a learned potential, harmonic, on a structure that the potential relaxed and DFT didn't run on Mg3In2N4 in P-3m1 finished: wavenumber of the lowest-lying q = 0 optical phonon computed with an ML potential (negative for an unstable mode) = 78 cm^-1, maximum phonon frequency at Γ from a machine-learned interatomic potential (no NAC) = 682 cm^-1, lowest phonon frequency at cell-doubling wavevectors from a machine-learning potential (negative if imaginary) = 46 cm^-1, imaginary soft-mode frequency from an ML potential (most negative value, 0 if none) = 0 cm^-1, highest phonon wavenumber calculated with a machine-learning force field = 720 cm^-1, MLIP-predicted mean phonon wavenumber = 349 cm^-1
r2SCAN+rVV10 run on ZnSi2O2N2 in R-3m finished: density = 4.28 g/cm³, energy of cohesion = 5.54 eV per atom
r2SCAN+rVV10 run on Mg6LuHf in P-6m2 finished: calculated energy gap = 0.00 eV
r2SCAN+rVV10 run on metaboric acid in P1 finished: density = 2.34 g/cm³, energy above the convex hull of competing phases = 50 meV atom⁻¹, energy of cohesion = 5.57 eV per atom [experiment: HBO2 (cubic, P-43n): density = 2.487 g/cm³ (single crystal)]